DFT results

We ran r2SCAN+U+rVV10 on TlCrBr4 (space group C2/c) and found that its electric field gradient (EFG) V_zz at thallium nuclei is -9.52 ×10²¹ V/m², its asymmetry parameter of the electric field gradient at Tl is 0.12, its electric field gradient (EFG) V_zz at chromium nuclei is 1.11 ×10²¹ V/m², its asymmetry parameter of the electric field gradient at Cr is 0.25, its size of the Cr NMR quadrupolar coupling C_Q is 4.03 MHz and its highest Cr NQR frequency is 2.04 MHz. We ran r2SCAN meta-GGA on Y2HfN3 (space group I4/mmm) and found that its electric field gradient (EFG) V_zz at yttrium nuclei is 3.83 ×10²¹ V/m², its asymmetry parameter of the electric field gradient at Y is 0.00, its electric field gradient (EFG) V_zz at hafnium nuclei is -28.1 ×10²¹ V/m², its asymmetry parameter of the electric field gradient at Hf is 0.00, its size of the Hf NMR quadrupolar coupling C_Q is 2290 MHz and its highest Hf NQR frequency is 491 MHz. When SbO2F (space group Pnna) is calculated with r2SCAN meta-GGA, the electric field gradient (EFG) V_zz at antimony nuclei is -24.5 ×10²¹ V/m², the asymmetry parameter of the electric field gradient at Sb is 0.49, the size of the Sb NMR quadrupolar coupling C_Q is 322 MHz, the highest Sb NQR frequency is 92.5 MHz, the electric field gradient (EFG) V_zz at oxygen nuclei is 11.6 ×10²¹ V/m² and the asymmetry parameter of the electric field gradient at O is 0.86. When C10H12BrNO3 (space group P21) is calculated with r2SCAN+rVV10, the electric field gradient (EFG) V_zz at nitrogen nuclei is -8.45 ×10²¹ V/m², the asymmetry parameter of the electric field gradient at N is 0.10, the size of the N NMR quadrupolar coupling C_Q is 4.18 MHz, the highest N NQR frequency is 3.24 MHz, the electric field gradient (EFG) V_zz at bromine nuclei is 73.5 ×10²¹ V/m² and the asymmetry parameter of the electric field gradient at Br is 0.11. We ran r2SCAN+rVV10 on BaLa2CuS4 (space group Cmcm) and found that its electric field gradient (EFG) V_zz at barium nuclei is 4.26 ×10²¹ V/m², its asymmetry parameter of the electric field gradient at Ba is 0.09, its size of the Ba NMR quadrupolar coupling C_Q is 24.3 MHz, its highest Ba NQR frequency is 12.2 MHz, its electric field gradient (EFG) V_zz at lanthanum nuclei is 3.21 ×10²¹ V/m² and its asymmetry parameter of the electric field gradient at La is 0.00. We ran r2SCAN meta-GGA on AgGa2S4 (space group P-42m) and found that its electric field gradient (EFG) V_zz at sulfur nuclei is -5.34 ×10²¹ V/m², its asymmetry parameter of the electric field gradient at S is 0.83, its size of the S NMR quadrupolar coupling C_Q is 8.97 MHz and its highest S NQR frequency is 4.97 MHz. When SmRh3Si2 (space group P6/mmm) is calculated with r2SCAN meta-GGA, the electric field gradient (EFG) V_zz at rhodium nuclei is 4.02 ×10²¹ V/m², the asymmetry parameter of the electric field gradient at Rh is 0.20, the electric field gradient (EFG) V_zz at silicon nuclei is -3.75 ×10²¹ V/m² and the asymmetry parameter of the electric field gradient at Si is 0.00. We ran r2SCAN meta-GGA on Rh2PdInB (space group P4/mmm) and found that its electric field gradient (EFG) V_zz at indium nuclei is -2.96 ×10²¹ V/m², its asymmetry parameter of the electric field gradient at In is 0.00, its size of the In NMR quadrupolar coupling C_Q is 55.3 MHz, its highest In NQR frequency is 9.22 MHz, its electric field gradient (EFG) V_zz at boron nuclei is 0.45 ×10²¹ V/m² and its asymmetry parameter of the electric field gradient at B is 0.00. We ran r2SCAN meta-GGA on NaLi3MnH6 (space group R-3m) and found that its electric field gradient (EFG) V_zz at hydrogen nuclei is 0.65 ×10²¹ V/m², its asymmetry parameter of the electric field gradient at H is 0.04, its size of the H NMR quadrupolar coupling C_Q is 0.045 MHz and its highest H NQR frequency is 0.034 MHz. When Ti4Ga2CN (space group P-3m1) is calculated with r2SCAN meta-GGA, the electric field gradient (EFG) V_zz at gallium nuclei is -15.3 ×10²¹ V/m², the asymmetry parameter of the electric field gradient at Ga is 0.00, the size of the Ga NMR quadrupolar coupling C_Q is 63.3 MHz, the highest Ga NQR frequency is 31.7 MHz, the electric field gradient (EFG) V_zz at carbon nuclei is 0.27 ×10²¹ V/m² and the asymmetry parameter of the electric field gradient at C is 0.00. When Ba3InZr2O9 (space group P-3m1) is calculated with r2SCAN meta-GGA, the electric field gradient (EFG) V_zz at indium nuclei is -0.39 ×10²¹ V/m², the asymmetry parameter of the electric field gradient at In is 0.00, the size of the In NMR quadrupolar coupling C_Q is 7.19 MHz, the highest In NQR frequency is 1.20 MHz, the electric field gradient (EFG) V_zz at zirconium nuclei is 0.05 ×10²¹ V/m² and the asymmetry parameter of the electric field gradient at Zr is 0.00. When KCoTaS3 (space group P21/m) is calculated with r2SCAN meta-GGA, the electric field gradient (EFG) V_zz at potassium nuclei is -1.91 ×10²¹ V/m², the asymmetry parameter of the electric field gradient at K is 0.34, the size of the K NMR quadrupolar coupling C_Q is 2.78 MHz, the highest K NQR frequency is 1.42 MHz, the electric field gradient (EFG) V_zz at cobalt nuclei is 3.86 ×10²¹ V/m² and the asymmetry parameter of the electric field gradient at Co is 0.50.